formula, symmetry, method, result
8H-silicon carbide, -, PBEsol, cell volume 165.3 Å³; number of formula units Z 8; volume per atom 10.33 Å³
Ni2Co3Fe3, Fmmm, N12, cell volume (Z = 4) 343.0 Å³; volume per atom 10.72 Å³
AuRuV2, P4/nmm, r2SCAN, cell volume (8 atoms) 117.0 Å³
SnZn2La2, Immm, PET-OMat-S (machine-learned potential), cell volume 259.3 Å³; number of atoms in the cell 10
TmAgGe2S4, Cm, r2SCAN+rVV10, cell volume (16 atoms) 330.4 Å³
PbCaSb2O8, P-1, r2SCAN, cell volume 154.2 Å³; number of formula units Z 1
CeRuAg2, P4/nmm, PBE, cell volume (8 atoms) 157.8 Å³; volume per atom 19.73 Å³
FeTi, Pm-3m, LDA, cell volume (2 atoms) 24.02 Å³
GeGa2Te4, R-3m, rev-vdW-DF2, "cell volume (hexagonal axes, Z = 3) 568.1 Å³; volume per atom 27.05 Å³"
cadmium oxide, Fm-3m, LDA, cell volume 101.7 Å³; number of formula units Z 4
AuSr2, Pnnm, LDA, cell volume 229.0 Å³; number of atoms in the cell 6; volume per atom 38.16 Å³
ZrTiCr2SnGe, Pmc21, r2SCAN, cell volume 215.3 Å³; number of atoms in the cell 12
Sn2Au3Pd3, R-3m, PET-OMat-S (machine-learned potential), cell volume (hexagonal axes) 435.5 Å³; number of formula units Z 3
Rb3InBr4, I4/mmm, r2SCAN+rVV10, cell volume (Z = 2) 620.2 Å³
Ru5TiZr2B2, P4/mbm, r2SCAN, cell volume (20 atoms) 270.2 Å³
GeS, Pbcn, r2SCAN+rVV10, cell volume (16 atoms) 356.8 Å³
PbFeO(BO3), Pnma, vdW-DF3-opt2, cell volume (28 atoms) 341.0 Å³
Co, Im-3m, r2SCAN, cell volume 21.94 Å³; number of atoms in the cell 2
CrNbW2N4, P3m1, PET-OMat-S (machine-learned potential), cell volume 161.3 Å³; number of formula units Z 2; volume per atom 10.08 Å³
sodium oxide, P42/mnm, r2SCAN, cell volume (Z = 2) 98.04 Å³; volume per atom 16.34 Å³
AuTa, Pm-3m, PBEsol, cell volume (Z = 1) 34.80 Å³
Al4Ru8Nb3Ti, R-3m, PET-OMat-S (machine-learned potential), cell volume (hexagonal axes) 705.2 Å³; number of atoms in the cell 48
SrMgNiP2O8, P-1, r2SCAN+U, cell volume (Z = 2) 303.7 Å³
β-indium monoselenide, -, SevenNet-l3i5+D3(BJ) (machine-learned potential), cell volume (8 atoms) 239.2 Å³; volume per atom 29.90 Å³
Bi2ZnTiO6, R3, r2SCAN+D4, cell volume (hexagonal axes) 378.3 Å³; number of atoms in the cell 30
AlCuNiTi, F-43m, BLYP, cell volume (16 atoms) 219.3 Å³
Pd2Pt2La4As3P, C2, MACE-MPA-0 (machine-learned potential), cell volume (48 atoms) 1080 Å³; volume per atom 22.49 Å³
Sr2Ca2SiGe, P-4m2, PBEsol, cell volume 197.3 Å³; number of atoms in the cell 6; volume per atom 32.88 Å³
NbTaSr2N2O4, P4bm, r2SCAN, cell volume (20 atoms) 266.9 Å³; volume per atom 13.34 Å³
dititanium carbide, I41/amd, MACE-MPA-0 (machine-learned potential), cell volume 159.9 Å³; number of formula units Z 4
LaRuIrGa2, I-4m2, r2SCAN+SOC, cell volume 188.3 Å³; number of atoms in the cell 10; volume per atom 18.83 Å³
CuPt3La4, Pm, r2SCAN, cell volume 202.1 Å³; number of formula units Z 1